Compound  Symmetry  System  Theory  Remark  Surface energy [J/m2]
Pt2CuAl  P4/mmm, tetragonal  (221) surface  r²SCAN  -  1.94
Na2Ni3Cl8  R-3m, rhombohedral  (10-11) surface  r2SCAN+U  -  0.28
CsFeGaF6  P312, trigonal  (11-20) surface, 8.1 Å thick  PET-OMat-S (machine-learned potential)  -  0.35
La2PdGa  P4/mmm, tetragonal  (110) surface, 7.7 Å thick  HSE06  doubtful: it includes the strain energy of another functional's geometry  0.88
ZrCoBC  P4/nmm  (100) surface, 6.7 Å film  PBEsol  -  3.14
LaIr2SnSb  P4/nmm, tetragonal  (100) surface, 8.8 Å thick  LDA  doubtful: it includes the strain energy of another functional's geometry  1.21
Cr9C7N2  P-6m2  (21-30) surface, no spin  r²SCAN  -  3.86
La4YON4  C2/m  (001) surface  r2SCAN+rVV10  -  1.11
La2Al2Ge3  C2/m, monoclinic  (001) surface, outermost layer La, subsurface Ge  r²SCAN  -  0.82
Zn2SnON2  I-4m2, tetragonal  (103) surface  r²SCAN  may be polar  1.83
CaLaMgTaO6  Pc, monoclinic  (111) surface  r²SCAN  -  1.42
CoNiCu4  Cm  (010) surface, 6.1 Å film  EAM (force field)  -  1.84
KAg2PSe4  I-42m, tetragonal  (100) surface, 6.8 Å thick  PBEsol  -  0.15
Heusler ScCu2Ga  Fm-3m  (110) surface, 8.6 Å film  r2SCAN+SOC  -  1.52
CdZn2O3  Cc, monoclinic  (010) surface  r²SCAN  -  1.05
CaCrP2O7  P-1, triclinic  (001) surface, outermost layer O, subsurface O  r2SCAN+U  -  0.67